1. Ti3N (space group P-31c): r²SCAN total spin moment per formula unit 0.00 μB
2. CaCoF6 (space group R-3m): PBEsol (remark: another spin order may be lower) total spin moment per formula unit 1.00 μB
3. Al1 Be2 Mn1 Nb2 (space group Cmcm): r²SCAN total spin moment per formula unit 0.00 μB
4. Cu3 I6 O18 V1 (space group P-1): r²SCAN (remark: another spin order may be lower) total spin moment per formula unit 1.99 μB